Calculated properties

Crystal & Symmetry & Case & Method & Remark & Result \\
\hline
CaAlSiO$_4$F & C2/c & boron-for-silicon substitution (BSi), at the chemical potential limit most favorable to the defect & r2SCAN with HSE06 band edges & further charges may be stable & formation energy (E$_F$ = E$_g$/2) 0.79 eV \\
KCr$_2$F$_{12}$ & P$\bar{1}$ & - & r2SCAN+U+rVV10 & - & Fermi-level DOS projected onto Cr 3d orbitals (per eV per Cr atom) 1.90; Fermi-level DOS projected onto F 2p orbitals (per eV per F atom) 0.27 \\
SrCoSbO$_5$ & C2/c & - & r2SCAN+U & - & number of electrons in occupied 2p states per O atom 5.1; O 2p-band center vs. VBM (occupied states) -2.39 eV \\
BaCu$_2$Al & R$\bar{3}$m & - & r²SCAN & - & calculated electronic band gap 0.00 eV \\